vdW-DF3-opt1 run on cobalt distannide [I4/mcm] finished: unit cell volume = 216.7 Å³, number of formula units Z = 4
r2SCAN+U run on Zn4CoO5 [P3m1] finished: unit cell volume (20 atoms) = 236.8 Å³
SevenNet-0 (machine-learned potential) run on MgAg3 [Pmmm] finished: unit cell volume (Z = 1) = 72.89 Å³
r2SCAN+U run on Ca2NbVO6 [P2_1/c] finished: unit cell volume = 232.8 Å³, number of formula units Z = 2
N12 run on RbHgInF6 [P312] finished: unit cell volume (9 atoms) = 178.0 Å³
DFT (r2SCAN) run on Y2GaSi2 [C2/m] finished: unit cell volume (Z = 2) = 204.6 Å³
DFT (LDA) run on InSb3SeTe5 [Pm] finished: cell volume (Z = 1) = 299.8 Å³
DFT-PBEsol run on vanadium(III) nitride [P-62m] finished: unit cell volume (6 atoms) = 54.31 Å³
DFT-PBEsol run on Pt2BeSi [Fm-3m] finished: cell volume (Z = 4) = 203.4 Å³
DFT (r2SCAN) run on Cu3Ti8S16 [C2/m] finished: volume of the unit cell = 945.0 Å³, number of formula units Z = 2, volume per atom = 17.50 Å³
MACE-MPA-0 (machine-learned potential) run on rhombohedral barium metatitanate finished: unit cell volume (hexagonal axes) = 202.3 Å³, number of atoms in the cell = 15
DFT (r2SCAN) run on HfPd6Bi [P4/mmm] finished: unit-cell volume (8 atoms) = 132.2 Å³, volume per atom = 16.52 Å³
AM05 run on aluminium orthovanadate [C2/m] finished: cell volume V (24 atoms) = 256.9 Å³
DFT (r2SCAN) run on La9In2Sn [P4/mmm] finished: unit cell volume (12 atoms) = 391.2 Å³
MACE-MPA-0 (machine-learned potential) run on Cd2ZnSSe2 [P3m1] finished: cell volume V = 160.0 Å³, number of formula units Z = 1
DFT (r2SCAN) run on LuIrGe [Pnma] finished: unit-cell volume (Z = 4) = 213.2 Å³, volume per atom = 17.77 Å³